Calculated properties

r2SCAN run on CaRh6Se8 [R-3] finished: convex hull distance ΔE_hull = 112 meV/atom, cohesive energy Ec = 4.26 eV per atom, DOS at the Fermi level = 0.56 per eV per atom, bare electronic specific heat coefficient γ = 19.8 mJ/(mol K²), density ρ = 7.22 g/cm3
r2SCAN run on PdRh₃Ba₂Sb₄ [P4̄m2] finished: convex hull distance ΔE_hull = 29 meV/atom, cohesive energy Ec = 4.27 eV per atom, DOS at the Fermi level = 0.56 per eV per atom, bare electronic specific heat coefficient γ = 13.3 mJ/(mol K²), density ρ = 8.32 g/cm3, ΔEf with SOC = -0.798 eV per atom
r2SCAN run on Ga₃V₁₂P [Pmmm] finished: convex hull distance ΔE_hull = 46 meV/atom, cohesive energy Ec = 4.59 eV per atom, DOS at the Fermi level = 1.07 per eV per atom, bare electronic specific heat coefficient γ = 40.3 mJ/(mol K²), density ρ = 6.64 g/cm3
r2SCAN+rVV10 run on MnBa₂S₄ [Pnma] finished: convex hull distance ΔE_hull = 61 meV/atom, cohesive energy Ec = 4.61 eV per atom, DOS at the Fermi level = 0.25 per eV per atom, bare electronic specific heat coefficient γ = 4.06 mJ/(mol K²), density ρ = 4.25 g/cm3